GaRuO4 (P2/c) was studied in a test of r²SCAN's magnetic order (no splitting calculated), where its average altermagnetic splitting ⟨ΔE⟩ from HSE06 equals 0.000 eV.
Within DFT (PBEsol), CaCdSn2 (P4/mmm) is found to have a formation enthalpy of -0.40 eV/atom.
CuGaSe2, doped with 10^19 cm⁻³ P, grown at 850 °C with anion share 1 and copper share 1 was studied in VASP (PBEsol with hybrid band edges), where its base-10 logarithm of the hole concentration per cm³ equals 18.29, its acceptor ionization energy equals 0.0408 eV and its supersaturation (μ − μ_sat) equals -0.197 eV.
Within r2SCAN meta-GGA, rhombohedral Be3Co2 (R-3m) (remark: the magnetic order is undecided) is found to have a largest atomic magnetic moment of 1.07 Bohr magnetons, a saturation magnetization of 0.52 T, an abs(P(E_F)) of 47 % and a min(E_non-FM) − E_FM of 0.2 meV per magnetic atom.